Within rev-vdW-DF2, orthorhombic germanium monoselenide (#63) is found to have a volume of the conventional unit cell (8 atoms) of 183.7 Å³.
Within DFT-r2SCAN, Cu2HgO4 (I41/a) is found to have a conventional cell volume (Z = 4) of 310.2 Å³ and a volume per atom of 11.08 Å³.
Within MACE-MPA-0 (machine-learned potential), hexagonal Au3Rh2Y3 (#189) is found to have a conventional cell volume (8 atoms) of 169.4 Å³.
Cu2ZrO3 (P-1) was studied in DFT-r2SCAN, where its conventional cell volume (72 atoms) equals 958.3 Å³.
tetragonal Cu2Au5Hg (#139) was studied in MACE-MPA-0 (machine-learned potential), where its unit cell volume (16 atoms) equals 274.3 Å³.
Within r²SCAN+rVV10, CuMg2InSe4 (I-4) is found to have a unit cell volume (16 atoms) of 402.1 Å³ and a volume per atom of 25.13 Å³.
monoclinic InGaSb2 (#8) was studied in DFT-r2SCAN, where its volume of the conventional unit cell equals 204.8 Å³ and its number of formula units Z equals 2.
Within DFT-PBE, orthorhombic Ga8Co3Lu2Ca (#71) is found to have a cell volume of 481.0 Å³, a number of formula units Z of 2 and a volume per atom of 17.18 Å³.
monoclinic Ti4Y3GdO12 (#6) was studied in DFT-PBEsol (remark: not the ground state), where its cell volume V equals 226.1 Å³ and its number of formula units Z equals 1.
orthorhombic Pb3CGe2 (#22) was studied in DFT-PBEsol, where its volume of the conventional unit cell (24 atoms) equals 644.1 Å³ and its volume per atom equals 26.84 Å³.
SnSe2 (I-42d) was studied in DFT-PBE, where its unit cell volume (Z = 4) equals 413.9 Å³.
zircon-type samarium(III) arsenate was studied in DFT-r2SCAN, where its unit cell volume equals 331.7 Å³ and its number of formula units Z equals 4.
Within DFT-PBEsol, triclinic Al3Sc2SiGe (#1) is found to have a unit cell volume (7 atoms) of 119.0 Å³.
Within MS-B86bl, cubic Ag5Sr (#216) is found to have a unit cell volume of 504.3 Å³ and a number of atoms in the cell of 24.
monoclinic LaSe2Cl2 (#12) was studied in rVV10, where its unit cell volume (20 atoms) equals 598.8 Å³.
Within DFT-PBE, hexagonal Co3VYSi (#191) is found to have a volume of the conventional unit cell (12 atoms) of 168.6 Å³.
Within r²SCAN+rVV10, B2 sodium hydride is found to have a unit cell volume of 24.58 Å³ and a number of atoms in the cell of 2.
monoclinic TiAlRbO4 (#11) was studied in r²SCAN+rVV10, where its volume of the conventional unit cell equals 191.9 Å³ and its number of atoms in the cell equals 14.
monoclinic Ag2GeTe3 (#8) was studied in SevenNet-l3i5 (machine-learned potential), where its volume of the conventional unit cell equals 387.9 Å³ and its number of atoms in the cell equals 12.
orthorhombic FeMgSiO4 (#62) was studied in r²SCAN+U, where its cell volume V (Z = 4) equals 299.9 Å³.
hexagonal AlAu2 (#189) was studied in DFT-PBEsol, where its conventional cell volume equals 146.3 Å³ and its number of atoms in the cell equals 9.
Within DFT-r2SCAN, tetragonal Lu4GeSe3 (#139) is found to have a conventional cell volume (16 atoms) of 360.8 Å³.
tetragonal NiPtCo2Si2 (#115) was studied in DFT-HSE06, where its conventional cell volume equals 75.78 Å³ and its number of formula units Z equals 1.
orthorhombic MoMgKF6 (#74) was studied in r²SCAN+U, where its volume of the conventional unit cell (36 atoms) equals 584.6 Å³.
Within LDA+U, cubic NpCs2Cl6 (#225) is found to have a unit-cell volume (Z = 4) of 1060 Å³ and a volume per atom of 29.46 Å³.
Within r²SCAN+rVV10, rhombohedral disilicon trioxide (#148) is found to have a unit-cell volume (hexagonal axes) of 456.6 Å³ and a number of formula units Z of 6.
monoclinic Ba6SbB3S12 (#14) was studied in rVV10, where its volume of the unit cell equals 2281 Å³ and its number of atoms in the cell equals 88.
Within AM05, rhombohedral BaIn2CaCl6 (#146) is found to have a volume of the conventional unit cell (hexagonal axes) of 1014 Å³ and a number of formula units Z of 3.
Within vdW-DF-cx, FeCoS2 (P-4m2) is found to have a unit-cell volume of 60.90 Å³ and a number of atoms in the cell of 4.
ZnTlScO4 (R3m) was studied in DFT-r2SCAN, where its unit cell volume (hexagonal axes, 21 atoms) equals 276.4 Å³ and its volume per atom equals 13.16 Å³.
Within DFT-r2SCAN, triclinic Sb2O8STe (#2) is found to have a cell volume V (24 atoms) of 369.4 Å³.
Within DFT-PBEsol, LaSn2BiO6 (R-3) is found to have a unit cell volume (hexagonal axes) of 490.9 Å³, a number of atoms in the cell of 30 and a volume per atom of 16.36 Å³.